DFT results

CaLaMg2Ag4 (R-3m) by r²SCAN => R(450 nm) 56 %, R(550 nm) 72 %, R(633 nm) 73 %, R(650 nm) 73 %
Au2CaO4 (I4_1/a), lanthanum incorporated on the calcium sublattice (La_Ca) by r²SCAN with HSE06 band edges (remark: further charges may be stable) => number of unpaired electrons in the +1 charge state 0.00, number of unpaired electrons in the 0 charge state 1
CsCl-type RuSi by r²SCAN => ħω_p 5.7 eV, vF,rms 1.18 ×10⁶ m/s, logarithmic average phonon frequency ω_log 19 meV, λ-weighted rms phonon frequency √⟨ω²⟩ 26 meV, λ⟨(ħω)²⟩ 100 meV², phonon energy ħω where cumulative λ(ω) reaches λ/2 17 meV
Co3CuNi4 (Cm), +3% equibiaxial strain in (001) by GGA-PBEsol => DOS within ~0.2 eV of EF 1.194 states/eV per atom, degree of spin polarisation around EF -72.25 %, largest local magnetic moment (spin contribution) 1.761 Bohr magnetons, E_strained − E_unstrained 24.51 meV atom⁻¹, mean in-plane stress σ∥ (positive = tensile) 11.68 GPa
FNpSe (P-6m2) by r²SCAN shifted to the HSE06 gap => computed offset of the absorption onset above the band gap 0.02 eV, direct absorption edge (α = 10 μm⁻¹) 2.81 eV, α_direct at λ = 589 nm 7.8 per μm, η_max of an ideal 0.5 μm thick solar cell (direct transitions only) 32.1 %
Cl4Si (I-43m) by HSE06+D3 (remark: doubtful: two programs disagree under rev-vdW-DF2) => cell parameter a 7.155 Å
Ag4CoIr3Te8 (R-3m) by evGW0@r²SCAN (remark: doubtful: the step to a band edge, which was taken from another method's bands, may not hold here) => computed electronic band gap 1.02 eV
MoSSe (P-6m2) by r²SCAN+rVV10 => K/G 1.45, speed of longitudinal sound waves 4.18 km/s, transverse wave speed cT 2.51 km/s, average elastic wave velocity vm 2.77 km/s, Debye temp. 308 K, glass limit of κ_lat 0.71 W/(m·K)
GeO6Te2 (P2_1/c) by r²SCAN => shear modulus 25.4 GPa, Young's modulus 62.4 GPa, Poisson ratio 0.23, theoretical density 5.10 g/cm3, incompressibility K 35.5 GPa, universal elastic anisotropy index 2.7
C2Nb3S (P6_3/mmc) by r²SCAN => principal EFG component Vzz at the C site 0.00 ×10²¹ V/m², principal EFG component Vzz at the S site 4.09 ×10²¹ V/m², EFG asymmetry parameter η at the S site 0.00, S quadrupolar coupling magnitude 6.86 MHz, S NQR frequency ν_NQR (highest line) 3.43 MHz
stannite-type Cu2GeS4Zn by r²SCAN+rVV10 => theoretical density 4.46 g/cm3, energy relative to the most stable decomposition products -2 meV atom⁻¹, crystal binding energy relative to isolated atoms 3.84 eV per atom; vs expt.: density = 4.354 g/cm³ (stannite, 300 K, X-ray)
N3Zr4 (C2/m) by r²SCAN => DOS at EF 0.35 per eV per atom
ordered Ga0.5Al0.5N (R-3m), under an applied pressure of 3 GPa by CAM-B3LYP => computed electronic band gap 6.90 eV
AgScSnTe3 (P2_1/m) by r²SCAN+rVV10 => principal EFG component Vzz at the Ag site 1.27 ×10²¹ V/m², EFG asymmetry parameter η at the Ag site 0.73, principal EFG component Vzz at the Sc site -0.92 ×10²¹ V/m², EFG asymmetry parameter η at the Sc site 0.62, Sc quadrupolar coupling magnitude 4.90 MHz, Sc NQR frequency ν_NQR (highest line) 1.01 MHz
ordered CuGaSe1.5S0.5 (C2) by r²SCAN (remark: signs depend on the cell's orientation) => ionic contribution to the Pockels coefficient r43 -0.43 pm/V, ionic contribution to the Pockels coefficient r32 -0.43 pm/V, ionic contribution to the Pockels coefficient r63 -0.52 pm/V, ionic contribution to the Pockels coefficient r12 0.62 pm/V, ionic contribution to the Pockels coefficient r52 -0.36 pm/V, ionic contribution to the Pockels coefficient r41 -0.32 pm/V
Ni3In (P63/mmc), Cd substituting for In, 1 in 6 by GGA-PBEsol (remark: doubtful) => M_tot per cell 3.75 Bohr magnetons
C14H12N2O4 (P-1) by r²SCAN+rVV10 => electron effective mass for density of states calculations 3.0 m_e, electron effective density of states (Nc) at room temperature 1.3e+20 per cm³, spacing of the two lowest CBs 0.18 eV, valence-band hole effective mass 29 m_e, density of states effective mass of holes 17 m_e, Nv at room temperature 1.8e+21 per cm³
film of AlP(111)A on AlAs(111)B, fit 4 by HSE (remark: not checked against measurements) => VBO (film − the substrate) -0.71 eV, CBO (film − the substrate) -0.43 eV
AgMg3Zn8 (R3m) by r²SCAN => R(450 nm) 79 %, R(550 nm) 78 %, R(633 nm) 75 %, R(650 nm) 74 %
BCPt6Sr2 (P4mm), (1+1) SL by PET-OMAD-S (machine-learned potential) => single-crystal elastic constant C44 45.78 GPa, polycrystalline Poisson's ratio ν (Hill average) 0.349, vL (polycrystal) 4.091 km/s, speed of sound (shear waves, polycrystal) 1.971 km/s, Debye temperature (elastic) 261.7 K
Mo3O12Y2 (Pba2), chlorine incorporated on the oxygen sublattice (Cl_O), Wyckoff 4c, x = 0.18, y = 0.37, z = 0.64 by r²SCAN with HSE06 band edges => no-phonon line energy for hole trapping by the defect in charge state 0 4.06 eV, relaxation energy for hole capture in charge state 0 1.22 eV, ⟨ħω⟩ (h⁺ capture, initial q = 0) 74 meV, classical barrier for nonradiative hole capture in charge state 0 1.66 eV, free-to-bound emission peak (radiative hole capture, initial q = 0) 2.85 eV, FWHM at room temperature of the luminescence from hole capture by a centre of charge 0 0.75 eV
Y4N3S (P63/mmc) by r²SCAN => average Bader volume of Y 13.7 Å3, average Bader volume of N 16.7 Å3, average Bader volume of S 24.9 Å3
glassy Si0.76Al0.24O0.629N0.834 by r²SCAN+rVV10 (remark: a learned potential made the glass) => density (d) 2.899 g/cm3, Young's modulus 184.605 GPa, mean cation coordination number 4.041, mean bond length 1.735 Å, energy of formation -1.862 eV per atom
Bi2Ca3O8 (I4_1/a) by r²SCAN => formation energy from the elements -2.07 eV per atom